According to r2SCAN+SOC, ordered K1.5Na0.5HfO3 (C2/m) has a valence spin splitting of 0.00 meV, a valence spin splitting coefficient α of 0.00 eV Å, a conduction spin splitting of 0.00 meV and a conduction spin splitting coefficient α of 0.00 eV Å.
According to DFT-r2SCAN, Y2Rh2Zn (C2/c) has a volume of 19.9 Å³/atom.
According to DFT-r2SCAN, BaPtP (P-6m2) has a states at the Fermi level per eV per atom of its element (Ba 5d) of 0.23, a states at the Fermi level per eV per atom of its element (Pt 5d) of 0.45 and a states at the Fermi level per eV per atom of its element (P 3p) of 0.54.
At the PBEsol+SOC level, Zr4CoRh (P4/mmm) (1 + 1 superlattice) shows a calculated band gap of 0.00 eV.
According to DFT-r2SCAN, Y2ScN3 (P-3m1) (at a temperature of 300 K) has a cubic forces at classical thermal displacements percent of harmonic of 11, a four phonon percent of heat carrying phonons scattering of 9 and a tunnelling percent of conductivity of 4.
At the r2SCAN+rVV10 level, glassy 51.5Al2O3–48.5HfO2 (mol%) (remark: a learned potential made the glass) shows a Cahill-Pohl minimum thermal conductivity at 300 K of 1.2 W/(m K), a Cahill-Pohl minimum thermal conductivity at high temperature of 1.4 W/(m K), a longitudinal speed of sound of 6.11 km/s and a transverse speed of sound of 3.28 km/s.
According to r2SCAN+U+rVV10, CsMnCl4 (C2/m) has an energy above hull of 91 meV/atom and a density of 3.08 g/cm³.
According to r2SCAN+rVV10, AgBiNpS4 (Imma) has an electron effective mass of 8.30 m_e.
According to r2SCAN+rVV10, Rh(111) on TiSi2(111) (C49 structure) has a spacing of 1.69 Å.
According to vdW-DF-cx, SrN3F (P2_1/m) has a calculated band gap of 4.04 eV.
According to DFT-r2SCAN, BaTeO3 (Pnma) has an electrons per atom (filled shells, O 2p) of 5.1 and a band centre from the valence band top (filled shells, O 2p) of -2.25 eV.
At the DFT-r2SCAN level, LaMgNiAl (Cmc2_1) shows an elastic constant (C44) of 43.0 GPa, an elastic constant (C55) of 59.8 GPa and an elastic constant (C66) of 41.3 GPa.
According to DFT-r2SCAN, Ba4CaCu2O6(CO3) (Amm2) (remark: signs depend on the cell's orientation) has a second-harmonic coefficient (d31) of -5.42 pm/V, a second-harmonic coefficient (d33) of -3.09 pm/V and a second-harmonic coefficient (d32) of 0.74 pm/V.
According to DFT-r2SCAN, the (010) surface plane of Er4Pt9Al24 (P-1) (Er-terminated, with PtAl, Al, 2 Al, PtAl, Al, Al, PtAl, 2 Al, Al, PtAl, Er, Al and PtAl2 beneath) has a work function of 4.06 eV.
At the DFT-PBEsol level, ordered WNbSi1.5Ge0.5 (Pm) shows a lowest optical phonon at the zone centre (negative if imaginary) of 71.38 cm⁻¹, an electron-phonon coupling constant λ of 0.395 and an electrons' mean free path at 300 K of 6.584 nm.
According to r2SCAN+rVV10, AcCuCl4 (I4_1/a) has a field gradient Vzz (Cu) of 2.24 ×10²¹ V/m², a field gradient's asymmetry (Cu) of 0.00, a quadrupole coupling size (Cu) of 11.9 MHz, a highest NQR line (Cu) of 5.97 MHz, a field gradient Vzz (Ac) of -7.00 ×10²¹ V/m² and a field gradient's asymmetry (Ac) of 0.00.